First-principles data

Formula & Theory & Remark & Allen–Feldman thermal conductivity κ_AF at T = 100 K [W/(m·K)] & Allen–Feldman thermal conductivity κ_AF at T = 150 K [W/(m·K)] & Allen–Feldman thermal conductivity κ_AF at T = 200 K [W/(m·K)] & Allen–Feldman thermal conductivity κ_AF at T = 250 K [W/(m·K)] & Allen–Feldman thermal conductivity κ_AF at T = 400 K [W/(m·K)] & Allen–Feldman thermal conductivity κ_AF at T = 500 K [W/(m·K)] \\
\hline
amorphous Zr61Hf39 oxynitride with 50% N & r²SCAN+rVV10 & a learned potential made the glass; this method failed its lab check; its conductivities tend to be low & 0.434 & 0.601 & 0.725 & 0.814 & 0.955 & 0.999 \\
amorphous Si9Ge7Te62Se22 & r²SCAN+rVV10 & a learned potential made the glass; this method failed its lab check; its conductivities tend to be low & 0.116 & 0.120 & 0.121 & 0.122 & 0.123 & 0.123 \\